DFT results

Within HSE06, migration of the silver interstitial in garnet Al₅Y₃O₁₂ [Ia3̄d, #230] (charge state +1) is found to have a 3D migration barrier of 0.62 eV.
Within CCSD(T) embedded in RPA+, migration of the bromine interstitial in ordered zinc-blende GaInAs₂ (charge state +1) (remark: The program warned of gap_may_close; not checked against measurements) is found to have an activation energy for migration in the (0 0 1) plane of 1.21 eV.
Migration of the Nb_Hf–V_Hf pair in monoclinic HfO₂ [P2₁/c, #14] (charge state -3) was studied in r2SCAN, where its migration barrier along [0 0 1] equals 3.28 eV, its energy at the top of the highest solute-atom jump equals 3.28 eV, its E_m in the (1 0 0) plane (upper bound) equals 3.61 eV and its three-dimensional diffusion barrier (upper limit) equals 4.28 eV.
Within HSE06, Ti migration by the vacancy mechanism in BeO [P63mc] (wurtzite, on Be's site, paired with a vacancy of Be, charge 0) is found to have a (0 0 1) in-plane migration barrier of 2.40 eV and an energy at the top of the highest solute-atom jump of 0.72 eV.
Within r2SCAN on a learned potential's paths, migration of the silicon interstitial in C40 TaSi₂ [P6₂22, #180] (path: the easiest) is found to have an E_mig of 0.51 eV.
Within RPA+ on HSE06's orbitals, migration of the palladium interstitial in Ge (charge state 0) (remark: The program warned of gap_may_close) is found to have a 3D migration barrier of 0.06 eV.
Within HSE06, migration of the sodium interstitial in bulk 2H-WSe₂ [P6₃/mmc, #194] (charge state +1) (remark: r2SCAN's barrier changed by -0.11 eV from the smaller supercell to the larger, so it may not be converged in the cell's size) is found to have a (0 0 1) in-plane migration barrier of 1.10 eV.
Migration of the Nb_Ti–V_Ti pair in C54 TiSi₂ [Fddd, #70] was studied in r2SCAN, where its 3D migration barrier equals 4.75 eV and its energy at the top of the highest solute-atom jump equals 4.75 eV.